{"formula": "Cu2HgO4", "sg": "No. 141", "xc": "HSE06", "optical permittivity ε_opt": 6.35, "RI": 2.52, "birefringence": 0.777, "optical reflectivity at photon energies below Eg": 0.187, "αel [Å³ per formula unit]": 13.3}